DFT results

We ran r2SCAN+U on Cu₂B₂O₅ [C2/m] and found that its largest atomic moment is 0.72 μB, its magnetisation is 0.00 T and its lead of parallel spins over the best other order is -19.3 meV per magnetic atom.